| crystal | space group | functional | mean distance between the selenium site and the 4 closest atoms [Å] |
|---|---|---|---|
| Mg$_4$Zn$_3$CdSe$_8$ | C2 | DFT-HSE06 | 2.547 |